First-principles data

CsMgP (space group P4/nmm)
functional: DFT (r2SCAN)
conventional cell volume: 175.6 Å³
number of atoms in the cell: 6

CaPb₂Br₆ (space group R3̄m)
functional: r2SCAN+rVV10
volume of the unit cell (hexagonal axes, 27 atoms): 921.7 Å³

LaAl₄ (space group I4/mmm)
functional: DFT (r2SCAN)
cell volume: 212.2 Å³
number of atoms in the cell: 10
volume per atom: 21.22 Å³

Si5C3 (space group P-43m)
functional: DFT (r2SCAN)
cell volume: 100.2 Å³
number of formula units Z: 1

CsTa₃Te₃ (space group P6₃/m)
functional: DFT (r2SCAN)
cell volume V: 450.5 Å³
number of formula units Z: 2

CrTiCN (space group P4mm)
functional: DFT (PBEsol)
unit cell volume (Z = 2): 71.87 Å³

uranium trisilicide (space group Pm3̄m)
functional: DFT (r2SCAN)
volume of the unit cell (Z = 1): 65.24 Å³

Cu2SiO4 (space group I41/amd)
functional: SevenNet-0 (machine-learned potential)
conventional cell volume: 310.4 Å³
number of atoms in the cell: 28

NdPt (space group Pnma)
functional: DFT (r2SCAN)
unit cell volume (8 atoms): 192.4 Å³

YTaBi₂O₈ (space group Imm2)
functional: DFT (PBEsol)
conventional cell volume: 675.8 Å³
number of formula units Z: 4
volume per atom: 14.08 Å³

C₁₈H₁₂N₂Se₂ (space group P1̄)
functional: rVV10
volume of the unit cell: 357.6 Å³
number of formula units Z: 1

Ga₄AlAs₅ (space group I4̄m2)
functional: GFN1-xTB (tight binding)
volume of the conventional unit cell: 471.2 Å³
number of formula units Z: 2

anti-bixbyite magnesium nitride
functional: hybrid DFT (HSE06)
unit cell volume: 976.0 Å³
number of formula units Z: 16

Mg7Al22O40 (space group Cm)
functional: DFT (r2SCAN)
cell volume: 1296 Å³
number of atoms in the cell: 138

Na4ZnAs2 (space group R-3m)
functional: DFT-LDA
unit cell volume (hexagonal axes): 529.3 Å³
number of atoms in the cell: 21

gadolinia (space group P4̄m2)
functional: SevenNet-l3i5 (machine-learned potential)
unit cell volume (5 atoms): 83.19 Å³
volume per atom: 16.64 Å³

B2 TiRu
functional: SevenNet-l3i5 (machine-learned potential)
cell volume V: 29.34 Å³
number of atoms in the cell: 2

La₂Ni₂Au (space group Cmmm)
functional: r2SCAN+rVV10
unit-cell volume (Z = 2): 210.7 Å³

Cu₃WSe₅ (space group P1̄)
functional: r2SCAN+rVV10
unit cell volume: 1452 Å³
number of atoms in the cell: 72
volume per atom: 20.17 Å³

Li₂HgCdF₆ (space group Cm)
functional: DFT (r2SCAN)
volume of the unit cell: 221.6 Å³
number of formula units Z: 2

mercury(II) tungstate (space group C2/c)
functional: DFT (PBEsol)
unit cell volume (Z = 4): 325.2 Å³

Ti₉O₂N₄ (space group P3̄c1)
functional: DFT (r2SCAN)
cell volume: 333.6 Å³
number of atoms in the cell: 30

Cs₃FeO₃ (space group P6̄2m)
functional: DFT (r2SCAN)
volume of the conventional unit cell: 177.5 Å³
number of formula units Z: 1
volume per atom: 25.35 Å³

MgTi₂Pt₄Zn (space group R3̄m)
functional: PET-OMat-S (machine-learned potential)
cell volume (hexagonal axes): 374.6 Å³
number of formula units Z: 3